At the HSEsol level, the yttrium silver aluminum telluride YAg8Al7Te16 in I-4 shows a conventional cell volume (64 atoms) of 1951 Å³.
According to HSE06, the cesium bismuth oxide Cs3BiO3 in I-43m has a conventional cell volume (56 atoms) of 1679 Å³.
At the r²SCAN level, the sodium cerium holmium sulfide Na4Ce3HoS8 in R-3m shows a conventional cell volume (hexagonal axes, 48 atoms) of 1165 Å³ and a volume per atom of 24.27 Å³.
At the r²SCAN level, BaGaSi5 in Pnma shows a conventional cell volume of 578.5 Å³, a number of atoms in the cell of 28 and a volume per atom of 20.66 Å³.
According to r²SCAN, Ca3NbVO8 in Cm has a conventional cell volume of 360.9 Å³, a number of formula units Z of 2 and a volume per atom of 13.88 Å³.
At the r2SCAN+rVV10 level, BeZnGe2As4 in I-42m shows a conventional cell volume (16 atoms) of 333.3 Å³ and a volume per atom of 20.83 Å³.
At the PBEsol level, the tin zinc oxide SnZnO2 in Pm shows a conventional cell volume of 118.7 Å³, a number of atoms in the cell of 8 and a volume per atom of 14.84 Å³.
At the MACE-MPA-0 (machine-learned potential) level, In2Al4Sb3As3 in P3m1 shows a conventional cell volume of 340.1 Å³ and a number of atoms in the cell of 12.